Computed values

Compound	Symmetry	System	Method	Remark	Calculated electronic band gap [eV]	measured
K2CaHfS4	P2/m	-	GW (G0W0@HSE06)	-	3.0	-
Mg4ZnS3Se2	R3m	-	PBEsol	-	2.1	-
B4N2PAs	Cm	-	LDA	doubtful: the result may owe much to the strain of another method's geometry	0.2	-
Bi2Ti2O7	C2/m	(110) surface, 11.2 Å film	vdW-DF3-opt2	-	2.3	bulk Bi2Ti2O7 (Fd-3m): band gap = 3.0 eV
NbMo7F48	Immm	-	HSE06+D3	-	1.0	-
MgInVO4	P4_1	-	HSE06	-	3.0	-
ScTiHf2Pd12	I4/mmm	-	vdW-DF2	-	0.0	-
C19H13BrO	P-1	-	HSE06	-	3.0	-